DFT results

Q: What does r²SCAN+U give for TlZnVF$_{6}$ (Imma)?
A: The total spin moment per formula unit is 0.00 μB.

Q: What does HSE06+D3 give for P2Te3 (R-3m)?
A: The total spin moment per formula unit is 0.00 μB.

Q: What does r2SCAN meta-GGA give for Al$_{2}$MoO$_{6}$ (C2)?
A: The total spin moment per formula unit is 0.00 μB.

Q: What does r2SCAN meta-GGA give for Mg$_{9}$In$_{14}$GeS$_{32}$ (R3m)?
A: The total spin moment per formula unit is 0.00 μB.